Simulation summary

amorphous Sb23Ge14Se63 | r2SCAN+rVV10 (remark: a learned potential made the glass; its conductivities tend to be high) | κ_min (Cahill-Pohl, 300 K) 0.25 W m-1 K-1 | high-temperature limit of the Cahill-Pohl minimum thermal conductivity 0.26 W m-1 K-1 | longitudinal sound velocity vl 2.16 km s⁻¹ | shear wave velocity 1.17 km s⁻¹
BiLa6AsO12 (space group R-3) | DFT (r2SCAN) | electron effective mass 1.84 m0